Calculated properties

orthorhombic Cr2Te2ICl (Pmm2) by r²SCAN+rVV10 → energy above hull 37 meV/atom, cohesive energy 3.26 eV/atom, states at Fermi level 0.18 per eV per atom, unenhanced Sommerfeld coefficient 2.52 mJ/(mol K²), density 5.29 g/cm³, formation energy with spin-orbit coupling -0.709 eV/atom
orthorhombic Ti3Cu4Si4 (Immm) by r2SCAN → energy above hull 21 meV/atom, cohesive energy 4.85 eV/atom, states at Fermi level 0.42 per eV per atom, unenhanced Sommerfeld coefficient 10.9 mJ/(mol K²), density 5.69 g/cm³
Sc3NiCu2Zn3 (P-62m) by r2SCAN → energy above hull 26 meV/atom, cohesive energy 3.57 eV/atom, states at Fermi level 0.76 per eV per atom, unenhanced Sommerfeld coefficient 16.02 mJ/(mol K²), density 6.01 g/cm³
Ca3Ir2Si3 (Cmcm) by r2SCAN → energy above hull 71 meV/atom, cohesive energy 5.09 eV/atom, states at Fermi level 0.48 per eV per atom, unenhanced Sommerfeld coefficient 9.12 mJ/(mol K²), density 5.94 g/cm³, formation energy with spin-orbit coupling -0.766 eV/atom